| compound | symmetry | method | real part of the relative permittivity at 633 nm | optical dielectric constant (imaginary part, 633 nm) |
|---|---|---|---|---|
| tetragonal SrAuGe₃ | I4mm | r2SCAN meta-GGA | 2.3 | 18 |
| monoclinic Mg₈Ag₂Au | C2/m | r2SCAN meta-GGA | -25 | 21 |
| orthorhombic ordered SrMg₀.₅Zn₂.₅ | Cmcm | r2SCAN meta-GGA | -12 | 13 |
| tetragonal RaAgO₂ | P4/mmm | r2SCAN meta-GGA | 0.31 | 1.1 |
| monoclinic Rh₂Pt₂Zn | C2/m | r2SCAN meta-GGA | -19 | 39 |
| orthorhombic Ca₃In₃Ga₈ | Immm | r2SCAN meta-GGA | -7.1 | 31 |
| monoclinic La₅AuS₄ | C2/m | r2SCAN+rVV10 | -3.5 | 3.9 |
| rhombohedral Mg₃Ni₇B₂ | R-3m | r2SCAN meta-GGA | -9.6 | 17 |